Q: What does PBEsol give for MgCdZn4S6 (P3m1)?
A: The cell volume is 247.5 Å³ and the number of formula units Z is 1.

Q: What does r²SCAN+rVV10 give for RbNa5As2 (Immm)?
A: The unit cell volume is 503.4 Å³, the number of formula units Z is 2 and the volume per atom is 31.46 Å³.

Task: estimate the r2SCAN result for CaCoCuSi2 (I-4m2) (remark: doubtful: a missing or small moment may come from starting with too little spin, or none).
Answer: volume of the unit cell 154.0 Å³, number of atoms in the cell 10 and volume per atom 15.40 Å³

Task: estimate the PBEsol+SOC result for Ba4P2IBr (P2/m).
Answer: conventional cell volume 299.3 Å³ and number of formula units Z 1

Q: What does r2SCAN give for AuCd2AlTe4 (I-42m)?
A: The conventional cell volume is 518.2 Å³ and the number of formula units Z is 2.

Q: What does r2SCAN give for Sc3Ru2Si3 (Cmcm)?
A: The unit cell volume (32 atoms) is 537.9 Å³.

Q: What does LDA give for PdSi (P4/nmm)?
A: The unit-cell volume (Z = 2) is 54.79 Å³.

Q: What does r²SCAN+rVV10 give for Ti2RuO7 (P21/c)?
A: The cell volume is 422.8 Å³ and the number of formula units Z is 4.